DFT results

We ran r2SCAN+rVV10 on a-Te32Ge31Se30Sb7 (remark: a learned potential made the glass) and found that its density is 5.02 g/cc. We ran r²SCAN on orthorhombic Mo3Ag2Si5 (Cccm) and found that its density is 6.43 g/cc, its decomposition energy (negative if stable) is 580 meV per atom, its cohesive energy per atom is 4.39 eV per atom and its DOS at the Fermi level is 0.51 per eV per atom. When orthorhombic ScRuSn2 (Cmcm) is calculated with r²SCAN, the density is 7.86 g/cc, the decomposition energy (negative if stable) is 51 meV per atom, the cohesive energy per atom is 4.65 eV per atom and the DOS at the Fermi level is 0.40 per eV per atom. When CuB2C8N8 (C2/m) is calculated with r2SCAN+rVV10, the density is 1.74 g/cc, the decomposition energy (negative if stable) is 633 meV per atom and the cohesive energy per atom is 5.82 eV per atom. We ran r2SCAN+rVV10 on maricite-type AgMnVO4 and found that its density is 5.41 g/cc, its decomposition energy (negative if stable) is 79 meV per atom and its cohesive energy per atom is 5.26 eV per atom. We ran r²SCAN on hexagonal TaWC2 (P-6m2) and found that its density is 14.77 g/cc, its decomposition energy (negative if stable) is 221 meV per atom, its cohesive energy per atom is 8.00 eV per atom and its DOS at the Fermi level is 0.43 per eV per atom. We ran r²SCAN on rhombohedral TiTa2N4 (R-3m) and found that its density is 10.93 g/cc, its cohesive energy per atom is 6.90 eV per atom and its DOS at the Fermi level is 0.21 per eV per atom. We ran r2SCAN+U on rhombohedral AgNi2IrO6 (R3) (remark: elastically unstable) and found that its density is 7.86 g/cc. When tetragonal MnGa2 (P4/mmm) is calculated with r²SCAN, the density is 6.71 g/cc, the decomposition energy (negative if stable) is 25 meV per atom, the cohesive energy per atom is 3.13 eV per atom and the DOS at the Fermi level is 0.38 per eV per atom. We ran r2SCAN+U on monoclinic Tl2U3SbO12 (C2/m) and found that its density is 7.07 g/cc. When tetragonal Cu5Te2F (I-4c2) is calculated with r2SCAN+rVV10, the density is 7.22 g/cc, the decomposition energy (negative if stable) is 145 meV per atom, the cohesive energy per atom is 3.57 eV per atom and the DOS at the Fermi level is 0.00 per eV per atom. We ran r²SCAN on trigonal Ba21Al40 (P31m) and found that its density is 3.91 g/cc. As measured, MgTiO3 (R3c) has a = 5.077, c = 13.716 Å (LiNbO3-type, quenched from 21 GPa and 1600 °C, measured at ambient pressure, powder X-ray diffraction). As measured, MgTiO3 (hexagonal, R-3) has a density of 3.85 g/cm³ (298 K). When lithium niobate-type MgTiO3 is calculated with r²SCAN, the density is 3.921 g/cc, the mean NN distance is 1.895 angstrom, the lattice constant a is 5.067 angstrom, the cell parameter along the c axis is 13.73 angstrom and the average Ti-site bond length (6 nearest neighbors) is 1.995 angstrom. We ran r²SCAN on Co24OsPt23 (Cm) and found that its density is 15.80 g/cc and its DOS at the Fermi level is 0.65 per eV per atom. When HgCd3Se2Te2 (Cmm2) is calculated with r²SCAN, the density is 6.145 g/cc, the mean NN distance is 2.715 angstrom, the lattice constant a is 9.006 angstrom, the length of lattice vector b is 9.007 angstrom, the cell parameter along the c axis is 6.336 angstrom and the average Hg-site bond length (4 nearest neighbors) is 2.771 angstrom. We ran r²SCAN on tetragonal YZrZn2 (P4/mmm) and found that its density is 6.35 g/cc. When a-B2O3-Y2O3-MgO-TiO2 (molar ratio 41.3:24:19.8:14.9) is calculated with r2SCAN+rVV10 (remark: a learned potential made the glass), the density is 3.576 g/cc, the Young modulus is 82.593 GPa, the average coordination number of the cations is 4.708, the average distance between bonded atoms is 1.937 angstrom and the formation energy per atom (E_form) is -3.103 eV per atom. When tetragonal BaLa3Zn2 (P4mm) is calculated with GGA-PBEsol, the density is 6.139 g/cc, the mean NN distance is 3.185 angstrom, the lattice constant a is 3.832 angstrom, the cell parameter along the c axis is 12.61 angstrom and the average first-shell bond length around the La site is 3.436 angstrom. We ran r2SCAN+rVV10 on hexagonal Sr3SbN (P6_3/mmc) and found that its density is 4.74 g/cc, its decomposition energy (negative if stable) is 8 meV per atom and its cohesive energy per atom is 3.85 eV per atom. We ran r2SCAN+rVV10 on amorphous SiO2-doped HfO2 (9 mol% SiO2) (remark: a learned potential made the glass) and found that its density is 8.77 g/cc. We ran r²SCAN on orthorhombic In5P3SO2 (Pmm2) and found that its density is 4.485 g/cc, its mean NN distance is 2.288 angstrom, its lattice constant a is 3.905 angstrom, its length of lattice vector b is 12.29 angstrom, its cell parameter along the c axis is 5.642 angstrom and its mean bond length at the P site for 4-fold coordination is 2.525 angstrom. We ran r²SCAN on orthorhombic Mo7Si3 (Cmmm) and found that its density is 8.69 g/cc, its decomposition energy (negative if stable) is 122 meV per atom, its cohesive energy per atom is 5.58 eV per atom and its DOS at the Fermi level is 0.53 per eV per atom. We ran r2SCAN+rVV10 on a-TiO2-PbO-SiO2 (molar ratio 69:18:13) (remark: a learned potential made the glass) and found that its density is 4.617 g/cc, its Young modulus is 77.086 GPa, its average coordination number of the cations is 5.420, its average distance between bonded atoms is 2.038 angstrom and its formation energy per atom (E_form) is -2.997 eV per atom. We ran r²SCAN on cubic Sc2Zr6C7 (Fm-3m) and found that its density is 5.78 g/cc, its decomposition energy (negative if stable) is 116 meV per atom, its cohesive energy per atom is 7.17 eV per atom and its DOS at the Fermi level is 0.41 per eV per atom. When cubic HfMnCoRh (F-43m) (+0.5% [001] uniaxial strain) is calculated with r²SCAN, the density is 11.04 g/cc, the mean NN distance is 2.683 angstrom, the d_min(Hf–first shell) is 2.683 angstrom, the longest Hf–neighbour distance in the first coordination sphere is 2.683 angstrom and the average Poisson strain is -0.198 %. We ran r²SCAN on trigonal BaGeTeO6 (P312) and found that its density is 5.44 g/cc, its decomposition energy (negative if stable) is -55 meV per atom and its cohesive energy per atom is 4.76 eV per atom. We ran r2SCAN+rVV10 on BiTa2S7 (P-1) and found that its density is 6.76 g/cc, its decomposition energy (negative if stable) is 104 meV per atom, its cohesive energy per atom is 4.85 eV per atom and its DOS at the Fermi level is 0.25 per eV per atom. We ran r²SCAN on tetragonal Ti3Mo2 (I4/mmm) (remark: elastically unstable) and found that its density is 6.87 g/cc. We ran r2SCAN+rVV10 on a-Hf0.75Sr0.25O1.13N0.42 (remark: a learned potential made the glass) and found that its density is 8.198 g/cc, its Young modulus is 109.865 GPa, its average coordination number of the cations is 5.961, its average distance between bonded atoms is 2.246 angstrom and its formation energy per atom (E_form) is -3.062 eV per atom. We ran r²SCAN on Pb2HgUO8 (Pmmm) and found that its density is 9.25 g/cc, its decomposition energy (negative if stable) is 61 meV per atom and its cohesive energy per atom is 4.44 eV per atom. We ran r2SCAN+rVV10 on KNi4Sc16Ge4Te16 (P2/m) and found that its density is 5.31 g/cc, its decomposition energy (negative if stable) is 32 meV per atom, its cohesive energy per atom is 4.77 eV per atom and its DOS at the Fermi level is 0.17 per eV per atom. When tetragonal Sn9Te8 (P4/m) is calculated with r2SCAN+rVV10, the density is 6.12 g/cc, the decomposition energy (negative if stable) is 126 meV per atom, the cohesive energy per atom is 3.15 eV per atom and the DOS at the Fermi level is 0.15 per eV per atom.